Calculated properties

Within DFT (r2SCAN), K1 P4 Pa2 Zr1 (R-3m) is found to have an energy of formation of -1.3 eV/atom.
C18H12Br2O2 (P21) was studied in r²SCAN+rVV10, where its energy of formation equals -0.1 eV/atom.
Bi1 Mg1 Sc2 (P4/mmm) was studied in DFT (r2SCAN), where its energy of formation equals -0.4 eV/atom.
YPt2Ge2 (I4/mmm) was studied in DFT-PBEsol, where its energy of formation equals -0.8 eV/atom.
HgPbSSe (P63mc) was studied in DFT (LDA), where its energy of formation equals -0.3 eV/atom.
F6 Sb1 Sc1 (C2/m) was studied in DFT-PBEsol, where its energy of formation equals -3.1 eV/atom.
Re3 Si5 Tb2 (P4/mnc) was studied in DFT (r2SCAN), where its energy of formation equals -0.6 eV/atom.
Within DFT (r2SCAN), C1 Si3 V2 Zr3 (P63/mcm) is found to have an energy of formation of -0.9 eV/atom.
Within DFT (r2SCAN), americium(III) arsenate (I41/a) is found to have an energy of formation of -2.3 eV/atom.
Within r²SCAN+rVV10, I4 Mg3 Sn1 Te2 (R-3m) is found to have an energy of formation of -1.0 eV/atom.
F3 Fe2 O1 (Amm2) was studied in r²SCAN+U, where its energy of formation equals -2.3 eV/atom.
Within DFT (r2SCAN), Cu1 Pb1 Y1 (P63/mmc) is found to have an energy of formation of -0.5 eV/atom.